First-principles data

r²SCAN predicts that LaSn5 in Immm, no. 71 has an unscreened Drude ħω_p of 5.51 eV, a minimum Drude plasma frequency over polarization directions of 4.19 eV, a lowest plasmon energy of 13.08 eV, a localized surface plasmon resonance quality factor −ε1/ε2 at 633 nm of 0.61, a fraction of incident sunlight absorbed by an opaque specimen of 29 % and a daylight transmittance of a 10 nm film of 17 %.

r²SCAN gives LaZn2Al2 in P4/nmm, no. 129 an unscreened Drude ħω_p of 4.73 eV, a minimum Drude plasma frequency over polarization directions of 4.13 eV, a lowest plasmon energy of 13.22 eV, a fraction of incident sunlight absorbed by an opaque specimen of 41 %, a daylight transmittance of a 10 nm film of 18 % and a hyperbolic bandwidth of 0.00 eV.

r²SCAN predicts that NbVNi in Imma, no. 74 has an unscreened Drude ħω_p of 3.28 eV, a minimum Drude plasma frequency over polarization directions of 2.86 eV, a lowest plasmon energy of 9.52 eV, a localized surface plasmon resonance quality factor −ε1/ε2 at 633 nm of 0.01, a fraction of incident sunlight absorbed by an opaque specimen of 36 % and a daylight transmittance of a 10 nm film of 16 %.

r²SCAN gives HfTiV4 in F-43m, no. 216 an unscreened Drude ħω_p of 2.05 eV, a minimum Drude plasma frequency over polarization directions of 1.55 eV, a lowest plasmon energy of 9.37 eV, a localized surface plasmon resonance quality factor −ε1/ε2 at 633 nm of 0.02, a fraction of incident sunlight absorbed by an opaque specimen of 39 % and a daylight transmittance of a 10 nm film of 16 %.

r²SCAN predicts that Mg3Zn2Ga9 in Immm, no. 71 has an unscreened Drude ħω_p of 6.57 eV, a minimum Drude plasma frequency over polarization directions of 5.74 eV, a lowest plasmon energy of 13.70 eV, a localized surface plasmon resonance quality factor −ε1/ε2 at 633 nm of 0.56, a fraction of incident sunlight absorbed by an opaque specimen of 22 % and a daylight transmittance of a 10 nm film of 9 %.

r²SCAN predicts that MoFe2GaN in P4/mmm has an unscreened Drude ħω_p of 3.43 eV, a minimum Drude plasma frequency over polarization directions of 2.99 eV, a lowest plasmon energy of 20.85 eV, a fraction of incident sunlight absorbed by an opaque specimen of 45 %, a daylight transmittance of a 10 nm film of 21 % and a hyperbolic bandwidth of 0.00 eV.

r²SCAN gives Pt5Ga in Cmmm, no. 65 an unscreened Drude ħω_p of 4.71 eV, a minimum Drude plasma frequency over polarization directions of 4.06 eV, a localized surface plasmon resonance quality factor −ε1/ε2 at 633 nm of 0.34, a fraction of incident sunlight absorbed by an opaque specimen of 32 %, a daylight transmittance of a 10 nm film of 15 % and a hyperbolic bandwidth of 0.00 eV.

r²SCAN predicts that C14 Laves phase DyMg2 has an unscreened Drude ħω_p of 3.28 eV, a minimum Drude plasma frequency over polarization directions of 3.09 eV, a lowest plasmon energy of 11.47 eV, a localized surface plasmon resonance quality factor −ε1/ε2 at 633 nm of 0.38, a fraction of incident sunlight absorbed by an opaque specimen of 34 % and a daylight transmittance of a 10 nm film of 36 %.

r²SCAN gives YFeRh4Ga2 in P4/mmm, no. 123 an unscreened Drude ħω_p of 2.71 eV, a minimum Drude plasma frequency over polarization directions of 2.56 eV, a lowest plasmon energy of 14.37 eV, a fraction of incident sunlight absorbed by an opaque specimen of 46 %, a daylight transmittance of a 10 nm film of 19 % and a hyperbolic bandwidth of 0.00 eV.

r²SCAN gives Sc4GeAs3 in Pm-3m, no. 221 an unscreened Drude ħω_p of 3.53 eV, a lowest plasmon energy of 17.10 eV, a fraction of incident sunlight absorbed by an opaque specimen of 56 %, a daylight transmittance of a 10 nm film of 39 % and a mean imaginary part of the interband dielectric function from 800 to 2500 nm of 18.

r²SCAN predicts that TaNb2In in P4/mmm, no. 123 has an unscreened Drude ħω_p of 3.62 eV, a minimum Drude plasma frequency over polarization directions of 3.21 eV, a lowest plasmon energy of 18.98 eV, a localized surface plasmon resonance quality factor −ε1/ε2 at 633 nm of 0.11, a fraction of incident sunlight absorbed by an opaque specimen of 39 % and a daylight transmittance of a 10 nm film of 19 %.

r²SCAN predicts that WNi2Pt in Pnma, no. 62 has an unscreened Drude ħω_p of 3.53 eV, a minimum Drude plasma frequency over polarization directions of 2.27 eV, a fraction of incident sunlight absorbed by an opaque specimen of 39 %, a daylight transmittance of a 10 nm film of 10 %, a hyperbolic bandwidth of 0.00 eV and a mean imaginary part of the interband dielectric function from 800 to 2500 nm of 36.

r²SCAN gives NbCoRu2 in P4/mmm, no. 123 an unscreened Drude ħω_p of 5.52 eV, a lowest plasmon energy of 10.21 eV, a fraction of incident sunlight absorbed by an opaque specimen of 32 %, a daylight transmittance of a 10 nm film of 10 % and a mean imaginary part of the interband dielectric function from 800 to 2500 nm of 57.

r²SCAN predicts that EuRuOsP2 in I-4m2, no. 119 has an unscreened Drude ħω_p of 3.63 eV, a minimum Drude plasma frequency over polarization directions of 3.53 eV, a lowest plasmon energy of 19.24 eV, a fraction of incident sunlight absorbed by an opaque specimen of 52 %, a daylight transmittance of a 10 nm film of 34 % and a hyperbolic bandwidth of 0.00 eV.

r²SCAN predicts that LuAu3Al7 in R-3c, no. 167 has an unscreened Drude ħω_p of 3.59 eV, a minimum Drude plasma frequency over polarization directions of 2.41 eV, a lowest plasmon energy of 15.79 eV, a fraction of incident sunlight absorbed by an opaque specimen of 43 %, a daylight transmittance of a 10 nm film of 14 % and a hyperbolic bandwidth of 0.00 eV.